Calculated properties

According to DFT (r2SCAN), CaNiZn11 (C2/m) has an interband ε2 (0.5 eV) of 147, an interband ε2 (0.75 eV) of 68, an interband ε2 (1 eV) of 40, an interband ε2 (1.25 eV) of 30, an interband ε2 (1.5 eV) of 25 and an interband ε2 (2 eV) of 24.
According to DFT (r2SCAN), VIrGa (P-62m) (remark: metallic, and in good metals electrons carry most of the heat) has a bulk over shear modulus of 2.19, a longitudinal sound speed of 5.23 km/s, a transverse sound speed of 2.78 km/s, a mean sound speed of 3.11 km/s, a Debye temperature of 384 K and a minimum lattice thermal conductivity of 1.0 W/(m K).